DFT results

As1 Ca1 Cl1 Mg3 Se2 in Immm
functional: PBEsol
conventional cell volume (Z = 2): 349.0 Å³

Ba2CrO3 in Immm
functional: r²SCAN
conventional cell volume: 207.7 Å³
number of atoms in the cell: 12

Cu1 Nb2 in P6$_3$/mmc
functional: r²SCAN
conventional cell volume: 95.77 Å³
number of atoms in the cell: 6

ullmannite-type IrSbSe in P2$_1$3
functional: PBEsol
conventional cell volume (12 atoms): 236.5 Å³

γ′-TiCo$_3$
functional: MACE-MPA-0 (machine-learned potential)
conventional cell volume (4 atoms): 46.68 Å³
volume per atom: 11.67 Å³

Ag2 Bi1 In1 in Pmmn
functional: HSE06
conventional cell volume (Z = 2): 190.8 Å³
volume per atom: 23.85 Å³

Al1 In1 N2 in Pmmn
functional: PBEsol
conventional cell volume: 83.97 Å³
number of atoms in the cell: 8

Al1 Ga1 In2 P4 in Cm
functional: GFN1-xTB (tight binding)
conventional cell volume: 382.1 Å³
number of atoms in the cell: 16

V$_2$CH$_2$ in P-3m1
functional: PBEsol
conventional cell volume (Z = 1): 35.85 Å³

Hg1 Ti1 in P4/mmm
functional: r²SCAN
conventional cell volume (2 atoms): 37.20 Å³
volume per atom: 18.60 Å³

As1 Sb2 Y3 in I4/mmm
functional: r²SCAN+rVV10
conventional cell volume (12 atoms): 334.4 Å³

Ag1 Au2 Zn1 in P4/mmm
functional: r²SCAN
conventional cell volume (4 atoms): 66.00 Å³

half-Heusler LuPdBi in F-43m
functional: optB86b-vdW+U
conventional cell volume: 288.0 Å³
number of formula units Z: 4

Mo4B2SnGe in P-6m2
functional: LDA
conventional cell volume: 109.7 Å³
number of atoms in the cell: 8

AsAl2B3N6 in Amm2
functional: PBE+D3(BJ)
conventional cell volume: 263.5 Å³
number of atoms in the cell: 24

Au1 Na1 S1 in Cmcm
functional: r²SCAN+rVV10
conventional cell volume: 268.0 Å³
number of formula units Z: 4
volume per atom: 22.33 Å³

Al2 F2 O4 Si1 in Pnma
functional: r²SCAN
conventional cell volume: 343.4 Å³
number of atoms in the cell: 36

Al3 Pd1 Zr2 in R-3m
functional: r²SCAN+D3(BJ)
conventional cell volume (hexagonal axes, 18 atoms): 307.2 Å³

S1 Se2 Zn3 in P31m
functional: r²SCAN0
conventional cell volume: 259.7 Å³
number of atoms in the cell: 12
volume per atom: 21.64 Å³

La2CoGeO6 in P21/c
functional: r²SCAN
conventional cell volume (Z = 2): 238.2 Å³

Eu2 Ir3 Rh1 in R-3m
functional: r²SCAN
conventional cell volume (hexagonal axes, Z = 3): 330.5 Å³

Au1 Cu1 Mg3 Pd1 Y3 in P-6
functional: r²SCAN
conventional cell volume (9 atoms): 196.8 Å³

TaNiCo4 in F-43m
functional: PBEsol
conventional cell volume (24 atoms): 274.3 Å³

Ge2 W1 in I4/mmm
functional: r²SCAN+SOC
conventional cell volume: 90.41 Å³
number of atoms in the cell: 6

KCuSb2Se4 in Cmcm
functional: r²SCAN+rVV10
conventional cell volume (Z = 4): 825.6 Å³

AuAlS2 in P2/c
functional: r²SCAN+rVV10
conventional cell volume (Z = 2): 148.6 Å³
volume per atom: 18.57 Å³

KLi3O2 in Pn-3m
functional: MACE-MPA-0 (machine-learned potential)
conventional cell volume: 158.8 Å³
number of atoms in the cell: 12

Au1 Ga3 Y4 in Pmm2
functional: r²SCAN
conventional cell volume (Z = 1): 192.1 Å³

As7 Mg2 Na1 Si4 in P2$_1$
functional: LDA
conventional cell volume: 639.0 Å³
number of atoms in the cell: 28

Cu3 O12 Si4 Sr1 in Im-3
functional: r²SCAN
conventional cell volume: 342.2 Å³
number of atoms in the cell: 40

hcp Re
functional: PBE
conventional cell volume (2 atoms): 29.90 Å³

Ir2 Mg4 Sc3 Y1 in Amm2
functional: MS-B86bl
conventional cell volume: 441.3 Å³
number of atoms in the cell: 20
volume per atom: 22.06 Å³